According to r²SCAN, the cobalt nickel germanide Co2NiGe (space group P4/mmm, tetragonal) has a mean Bader basin volume (Co) of 10.7 Å³, a mean Bader basin volume (Ni) of 11.2 Å³ and a mean Bader basin volume (Ge) of 12.9 Å³.